Calculated properties

compound & space group & functional & remark & energy of mixing ΔE$_{mix}$ (reference states: Mg$_{2}$ZrO$_{4}$ and Mg$_{2}$ZrS$_{4}$, both in space group C2/m) [meV atom⁻¹] \\
\hline
Mg$_{2}$ZrS$_{3}$O & Cm & optPBE-vdW & doubtful: the cell and its end members may not have kept one structure & 64.47 \\